First-principles data

According to DFT (PBEsol), PtCuGaAs (space group P3m1, #156) has a unit-cell volume (4 atoms) of 64.81 Å³. At the r2SCAN meta-GGA level, V3Sb2 (space group C2/m, #12) shows a volume of the conventional unit cell (20 atoms) of 374.4 Å³.